Computed values

Ga1 In2 N8 Sc5 (space group Cm, #8); GGA-PBEsol; unit cell volume 363.1 Å³; number of formula units Z 2; volume per atom 11.35 Å³
C1 Na6 Te1 (space group P6̄m2, #187); DFT-LDA; conventional cell volume 189.8 Å³; number of formula units Z 1
HgZn2Ge3I12 (space group P1); r²SCAN; volume of the unit cell 713.5 Å³; number of formula units Z 1
cubic aluminum arsenide; GGA-PBEsol; volume of the unit cell 183.7 Å³; number of formula units Z 4
Ni5 Pa1 (space group F4̄3m, #216); r²SCAN; volume of the conventional unit cell 310.3 Å³; number of formula units Z 4
Ag2 Cs1 Na1 Te2 (space group P6̄m2, #187); r2SCAN+rVV10; unit cell volume (6 atoms) 187.7 Å³
Fe1 Nd1 Te3 (space group Pmc2₁, #26); r2SCAN+rVV10; cell volume 574.4 Å³; number of formula units Z 4; volume per atom 28.72 Å³
α-arsenic telluride; SCAN+rVV10; volume of the conventional unit cell 571.6 Å³; number of formula units Z 4